Simulation summary

According to r²SCAN, trigonal MgGeIrO$_{6}$ (#163) has a field gradient Vzz (Mg) of -0.12 ×10²¹ V/m², a field gradient's asymmetry (Mg) of 0.83, a quadrupole coupling size (Mg) of 0.577 MHz, a highest NQR line (Mg) of 0.157 MHz, a field gradient Vzz (Ge) of 2.00 ×10²¹ V/m² and a field gradient's asymmetry (Ge) of 0.04. According to r²SCAN, orthorhombic Cu$_{8}$Ge$_{2}$As (#71) has a field gradient Vzz (Ge) of 4.29 ×10²¹ V/m², a field gradient's asymmetry (Ge) of 0.15, a quadrupole coupling size (Ge) of 20.3 MHz, a highest NQR line (Ge) of 3.38 MHz, a field gradient Vzz (As) of -8.35 ×10²¹ V/m² and a field gradient's asymmetry (As) of 0.44. According to r2SCAN+rVV10, trigonal Ba$_{2}$TeCl$_{2}$ (#164) has a field gradient Vzz (Cl) of -0.41 ×10²¹ V/m², a field gradient's asymmetry (Cl) of 0.00, a quadrupole coupling size (Cl) of 0.800 MHz and a highest NQR line (Cl) of 0.400 MHz. At the r2SCAN+rVV10 level, rhombohedral CsTlBr$_{2}$ (#166) shows a field gradient Vzz (Br) of -0.43 ×10²¹ V/m², a field gradient's asymmetry (Br) of 0.00, a quadrupole coupling size (Br) of 3.24 MHz and a highest NQR line (Br) of 1.62 MHz. At the r²SCAN level, tetragonal LaNiRhSbP (#129) shows a field gradient Vzz (La) of -1.97 ×10²¹ V/m², a field gradient's asymmetry (La) of 0.00, a quadrupole coupling size (La) of 9.80 MHz, a highest NQR line (La) of 2.10 MHz, a field gradient Vzz (Ni) of -0.63 ×10²¹ V/m² and a field gradient's asymmetry (Ni) of 0.00. According to r²SCAN, monoclinic RbTl$_{2}$GaF$_{6}$ (#14) has a field gradient Vzz (Rb) of -5.54 ×10²¹ V/m², a field gradient's asymmetry (Rb) of 0.32, a quadrupole coupling size (Rb) of 17.9 MHz, a highest NQR line (Rb) of 9.09 MHz, a field gradient Vzz (Tl) of -4.61 ×10²¹ V/m² and a field gradient's asymmetry (Tl) of 0.75. According to r2SCAN+U+rVV10, trigonal NiSnCl$_{6}$ (nickel hexachlorostannate) (#163) has a field gradient Vzz (Cl) of 14.5 ×10²¹ V/m², a field gradient's asymmetry (Cl) of 0.96, a quadrupole coupling size (Cl) of 28.6 MHz and a highest NQR line (Cl) of 16.3 MHz. At the r²SCAN level, tetragonal Zr$_{4}$ZnSb (#124) shows a field gradient Vzz (Zr) of 5.27 ×10²¹ V/m², a field gradient's asymmetry (Zr) of 0.54, a quadrupole coupling size (Zr) of 22.4 MHz, a highest NQR line (Zr) of 6.40 MHz, a field gradient Vzz (Zn) of 2.63 ×10²¹ V/m² and a field gradient's asymmetry (Zn) of 0.00. At the r²SCAN level, monoclinic La$_{3}$InGa$_{3}$ (#12) shows a field gradient Vzz (In) of -5.07 ×10²¹ V/m², a field gradient's asymmetry (In) of 0.38, a quadrupole coupling size (In) of 94.6 MHz and a highest NQR line (In) of 15.6 MHz. According to r²SCAN, tetragonal CaPd$_{9}$In$_{2}$ (#123) has a field gradient Vzz (Ca) of 0.02 ×10²¹ V/m², a field gradient Vzz (In) of -0.97 ×10²¹ V/m², a field gradient's asymmetry (In) of 0.00, a quadrupole coupling size (In) of 18.2 MHz and a highest NQR line (In) of 3.03 MHz. According to r²SCAN, Sc3Zr3FeTe2 (P-62m) has a field gradient Vzz (Sc) of -3.63 ×10²¹ V/m², a field gradient's asymmetry (Sc) of 0.47, a quadrupole coupling size (Sc) of 19.3 MHz, a highest NQR line (Sc) of 4.04 MHz, a field gradient Vzz (Zr) of -5.15 ×10²¹ V/m² and a field gradient's asymmetry (Zr) of 0.31. At the r2SCAN+rVV10 level, monoclinic LiIn$_{2}$PaSe$_{4}$ (#10) shows a field gradient Vzz (Li) of -0.009 ×10²¹ V/m², a field gradient's asymmetry (Li) of 0.59, a quadrupole coupling size (Li) of 0.0087 MHz and a highest NQR line (Li) of 0.0046 MHz. According to r²SCAN, tetragonal Mg$_{2}$FeNi$_{5}$B$_{2}$ (#127) has a field gradient Vzz (Mg) of -0.48 ×10²¹ V/m², a field gradient's asymmetry (Mg) of 0.28, a quadrupole coupling size (Mg) of 2.32 MHz, a highest NQR line (Mg) of 0.687 MHz, a field gradient Vzz (Fe) of 5.55 ×10²¹ V/m² and a field gradient's asymmetry (Fe) of 0.00. At the r2SCAN+U+rVV10 level, monoclinic W$_{2}$OF$_{8}$ (#13) shows a field gradient Vzz (O) of 2.26 ×10²¹ V/m², a field gradient's asymmetry (O) of 0.77, a quadrupole coupling size (O) of 1.40 MHz and a highest NQR line (O) of 0.385 MHz. According to r²SCAN, La3NiIr2Zn3 (P-62m) has a field gradient Vzz (La) of 4.29 ×10²¹ V/m², a quadrupole coupling size (La) of 21.4 MHz, a highest NQR line (La) of 4.42 MHz, a field gradient Vzz (Ni) of 1.10 ×10²¹ V/m² and a field gradient's asymmetry (Ni) of 0.00. At the r²SCAN level, tetragonal TaNb$_{5}$W$_{2}$ (#139) shows a field gradient Vzz (W) of -2.40 ×10²¹ V/m² and a field gradient's asymmetry (W) of 0.00. According to r2SCAN+rVV10, monoclinic La$_{4}$SbPSe$_{2}$ (#10) has a field gradient Vzz (Sb) of 1.48 ×10²¹ V/m², a field gradient's asymmetry (Sb) of 0.36, a quadrupole coupling size (Sb) of 19.4 MHz, a highest NQR line (Sb) of 5.69 MHz, a field gradient Vzz (P) of 0.46 ×10²¹ V/m² and a field gradient's asymmetry (P) of 0.23. According to r2SCAN+rVV10, monoclinic RbTlHg$_{2}$Br$_{6}$ (#15) has a field gradient Vzz (Rb) of -3.74 ×10²¹ V/m², a field gradient's asymmetry (Rb) of 0.30, a quadrupole coupling size (Rb) of 12.1 MHz, a highest NQR line (Rb) of 6.12 MHz, a field gradient Vzz (Tl) of 8.09 ×10²¹ V/m² and a field gradient's asymmetry (Tl) of 0.98. At the r2SCAN+rVV10 level, tetragonal Cs$_{2}$Cu$_{2}$TiSe$_{4}$ (#132) shows a field gradient Vzz (Cs) of -6.44 ×10²¹ V/m², a field gradient's asymmetry (Cs) of 0.39, a quadrupole coupling size (Cs) of 0.534 MHz, a highest NQR line (Cs) of 0.113 MHz, a field gradient Vzz (Cu) of 1.59 ×10²¹ V/m² and a field gradient's asymmetry (Cu) of 0.31. According to r2SCAN+rVV10, orthorhombic RbGa$_{3}$I$_{4}$ (#65) has a field gradient Vzz (Rb) of 0.95 ×10²¹ V/m², a field gradient's asymmetry (Rb) of 0.78, a quadrupole coupling size (Rb) of 3.08 MHz and a highest NQR line (Rb) of 1.69 MHz. At the r²SCAN level, Y2PdPt3Ga4 (P-4m2) shows a field gradient Vzz (Y) of 5.34 ×10²¹ V/m², a field gradient's asymmetry (Y) of 0.03, a field gradient Vzz (Pd) of 3.30 ×10²¹ V/m², a field gradient's asymmetry (Pd) of 0.00, a quadrupole coupling size (Pd) of 52.6 MHz and a highest NQR line (Pd) of 15.8 MHz. At the r²SCAN level, rhombohedral Pb$_{4}$ZrSb$_{3}$O$_{13}$ (#160) shows a field gradient Vzz (Zr) of -0.18 ×10²¹ V/m², a field gradient's asymmetry (Zr) of 0.00, a quadrupole coupling size (Zr) of 0.776 MHz, a highest NQR line (Zr) of 0.233 MHz, a field gradient Vzz (Sb) of -7.65 ×10²¹ V/m² and a field gradient's asymmetry (Sb) of 0.25. According to r2SCAN+U+rVV10, monoclinic RbTl$_{2}$CrCl$_{6}$ (#14) has a field gradient Vzz (Cr) of 0.153 ×10²¹ V/m², a field gradient's asymmetry (Cr) of 0.46, a quadrupole coupling size (Cr) of 0.554 MHz and a highest NQR line (Cr) of 0.286 MHz. At the r²SCAN level, hexagonal Y$_{3}$Ni$_{13}$B$_{2}$ (#191) shows a field gradient Vzz (B) of -0.61 ×10²¹ V/m², a field gradient's asymmetry (B) of 0.00, a quadrupole coupling size (B) of 0.599 MHz and a highest NQR line (B) of 0.299 MHz. According to r²SCAN, orthorhombic NiAu$_{3}$Zn (#63) has a field gradient Vzz (Ni) of -1.62 ×10²¹ V/m², a field gradient's asymmetry (Ni) of 0.11, a quadrupole coupling size (Ni) of 6.36 MHz, a highest NQR line (Ni) of 3.18 MHz, a field gradient Vzz (Zn) of -0.18 ×10²¹ V/m² and a field gradient's asymmetry (Zn) of 0.70. According to r2SCAN+rVV10, trigonal KUAu$_{2}$Sb$_{2}$ (#164) has a field gradient Vzz (K) of -0.25 ×10²¹ V/m², a field gradient's asymmetry (K) of 0.07, a quadrupole coupling size (K) of 0.366 MHz, a highest NQR line (K) of 0.183 MHz, a field gradient Vzz (Sb) of -21.8 ×10²¹ V/m² and a field gradient's asymmetry (Sb) of 0.00. At the r2SCAN+U level, Sr3Fe2O4Cl2 (I4/mmm) shows a field gradient Vzz (Cl) of -0.136 ×10²¹ V/m², a field gradient's asymmetry (Cl) of 0.00, a quadrupole coupling size (Cl) of 0.269 MHz and a highest NQR line (Cl) of 0.135 MHz. According to r²SCAN, CaEuPb2 (P4/mmm) has a field gradient Vzz (Ca) of -0.92 ×10²¹ V/m², a field gradient's asymmetry (Ca) of 0.00, a quadrupole coupling size (Ca) of 0.911 MHz, a highest NQR line (Ca) of 0.195 MHz, a field gradient Vzz (Eu) of -6.58 ×10²¹ V/m² and a field gradient's asymmetry (Eu) of 0.00. At the r2SCAN+rVV10 level, trigonal EuAg$_{2}$Te$_{2}$ (#164) shows a field gradient Vzz (Te) of 1.26 ×10²¹ V/m² and a field gradient's asymmetry (Te) of 0.00. According to r²SCAN, orthorhombic FePd$_{3}$Pt$_{2}$ (#65) has a field gradient Vzz (Fe) of 2.10 ×10²¹ V/m² and a field gradient's asymmetry (Fe) of 0.97. At the r2SCAN+rVV10 level, monoclinic C$_{10}$H$_{7}$N$_{3}$O$_{5}$Zn (#9) shows a field gradient Vzz (Zn) of -6.01 ×10²¹ V/m², a field gradient's asymmetry (Zn) of 0.97, a quadrupole coupling size (Zn) of 17.7 MHz and a highest NQR line (Zn) of 4.71 MHz. According to r2SCAN+rVV10, triclinic C$_{11}$H$_{15}$N$_{5}$S (#2) has a field gradient Vzz (S) of -26.3 ×10²¹ V/m², a field gradient's asymmetry (S) of 0.63, a quadrupole coupling size (S) of 44.1 MHz and a highest NQR line (S) of 23.5 MHz.